First-principles data

- Ba2LaTe3 (space group C2/m): r2SCAN+rVV10 minimum La–Te interatomic distance 3.28 Å, minimum Ba–Te interatomic distance 3.40 Å
- SbS (space group P-3m1): HSE06 + spin-orbit coupling undoped electrical conductivity over relaxation time at room temperature 2.7 ×10¹⁸ per Ω m s, undoped electrical conductivity over relaxation time at 600 K 5.6 ×10¹⁸ per Ω m s, undoped electrical conductivity over relaxation time at 900 K 7.5 ×10¹⁸ per Ω m s
- FeNi4 (space group I4/m): DFT-r2SCAN E_f -0.06 eV/atom
- MnAlF5 (space group Immm): DFT (LDA) maximum local spin moment 4.884 μ_B; vs experiment: MnAlF5 (phase not stated): ordered moment = 4.05 μB (for Mn, 1.2 K)
- InGa4AlP6 (space group Pmm2): MGGAC calculated minimum direct energy gap 2.211 eV
- RbH2PO4·H2O (space group P2_1/c): DFT-r2SCAN (remark: without LO-TO splitting) ω_max(Γ) 3692 cm^-1
- BaHfF6 (space group R-3m): DFT-r2SCAN avg. Bader charge (Ba) 1.79 e, avg. Bader charge (Hf) 2.90 e, avg. Bader charge (F) -0.78 e
- IrPt2Zn8 (space group Immm): DFT-r2SCAN 5d orbital population per Ir atom (occupied states) 8.6, occupied Ir 5d band centre relative to EF -2.76 eV, 5d orbital population per Pt atom (occupied states) 9.4, occupied Pt 5d band centre relative to EF -3.66 eV, 3d orbital population per Zn atom (occupied states) 10, occupied Zn 3d band centre relative to EF -7.59 eV